According to r2SCAN, monoclinic Rb₂TcCl₂I₄ (C2/m, monoclinic) has a unit cell volume of 648.8 Å³ and a number of formula units Z of 2.
At the PBEsol level, orthorhombic HgCd₃Te₄ (Amm2, orthorhombic) shows a unit cell volume of 547.8 Å³, a number of atoms in the cell of 16 and a volume per atom of 34.24 Å³.
At the MACE-MPA-0 (machine-learned potential) level, NaCrWS4 (P2/m) shows a unit cell volume of 141.4 Å³, a number of atoms in the cell of 7 and a volume per atom of 20.20 Å³.
At the PBEsol level, Ba5SnS6 (C2/m) shows a unit cell volume (Z = 2) of 730.8 Å³.
According to PBEsol, orthorhombic Mg₂ZnO₃ (Immm, orthorhombic) has a unit cell volume (Z = 2) of 126.0 Å³ and a volume per atom of 10.50 Å³.
According to PBEsol, orthorhombic IrSiP (Pmn2₁, orthorhombic) has a unit cell volume of 89.94 Å³ and a number of formula units Z of 2.
At the BEEF-vdW level, monoclinic Sb₄TeSe₅ (Cm, monoclinic) shows a unit cell volume of 613.8 Å³ and a number of atoms in the cell of 20.
According to r2SCAN+U, palmierite-type Sr₃V₂O₈ has a unit cell volume (hexagonal axes, Z = 3) of 548.7 Å³.
According to r2SCAN, Ti2Pt9In (P4/mmm) has a unit cell volume (12 atoms) of 185.6 Å³.
At the PET-OMat-S (machine-learned potential) level, orthorhombic MgZnTe₂ (Pmn2₁, orthorhombic) shows a unit cell volume of 256.2 Å³ and a number of formula units Z of 2.
At the r2SCAN level, rhombohedral RbBiSTe (R3m, rhombohedral) shows a unit cell volume (hexagonal axes, 12 atoms) of 404.8 Å³.
At the PBE level, cubic Cs₂LiAlH₆ (Fm3̄m, cubic) shows a unit cell volume (40 atoms) of 614.8 Å³.